Computed values

ZrPdGe in Pnma by r²SCAN → energy above the convex hull 0.0 meV per atom, cohesive energy E$_c$ 5.51 eV atom⁻¹, Fermi-level density of states 0.06 per eV per atom, bare electronic specific heat coefficient γ 0.45 mJ/(mol K²), crystal density 8.73 g/cm3